Calculated properties

* ruthenium cobalt gallium silicide RuCoGaSi (space group No. 216), V_Co^× defect, periodic cell with 32 atoms: r2SCAN+rVV10 density of states within about 0.4 eV of the Fermi energy 0.331 states/eV per atom
* BaCaPb4 intermetallic (space group No. 62), ε_biax = +4.5% in the (010) plane: r2SCAN meta-GGA volume 35.8 Å³/atom
* ramsdellite TiO2 (space group No. 62): r2SCAN meta-GGA (remark: without LO-TO splitting) highest optical phonon frequency at Γ 864 cm^-1 [experiment: TiO2 (rutile, P42/mnm): highest zone-centre phonon 826 cm⁻¹ (Raman-active B2g mode)]
* Ti6PtAl2 intermetallic (space group No. 189): r2SCAN meta-GGA bulk modulus B0 132 GPa
* bismuth antimonide BiSb (space group No. 51): r2SCAN+rVV10 Bi 6s partial density of states at the Fermi level per eV per Bi atom 0.011, Bi 6p partial density of states at the Fermi level per eV per Bi atom 0.084, Sb 5s partial density of states at the Fermi level per eV per Sb atom 0.016, Sb 5p partial density of states at the Fermi level per eV per Sb atom 0.064
* iron tin fluoride FeSnF6 (space group No. 2), (101) surface plane, terminated by F over 2 F, from the bulk band edges: HSE06 hybrid DFT conduction band minimum below the vacuum level 4.74 eV
* CuGa3P2S2 (space group No. 115): r2SCAN meta-GGA volume 19.4 Å³/atom
* silver indium selenide AgInSe2 (space group No. 166), negative charge carriers (e⁻): r2SCAN + SOC (remark: The undoped crystal's own electrons and holes change the coefficient by 10 μV/K or more up to 10²⁰ per cm³ at 300 K, up to 10²⁰ at 600 K and up to 10²⁰ at 900 K, and the second set's often at heavier doping and lower temperature too. Those values, of which some even have their sign reversed, hang on the overlap, and on giving electrons and holes the same relaxation time. r2SCAN can close a real gap. HSE06 gives these bands a gap of 0.15 eV) Seebeck coefficient S at T = 600 K and doping concentration 1e+18 cm⁻³ 37 μV K⁻¹, Seebeck coefficient S at T = 600 K and doping concentration 1e+19 cm⁻³ 35 μV K⁻¹, Seebeck coefficient S at T = 600 K and doping concentration 1e+20 cm⁻³ 16 μV K⁻¹, Seebeck coefficient S at T = 600 K and doping concentration 1e+21 cm⁻³ -40 μV K⁻¹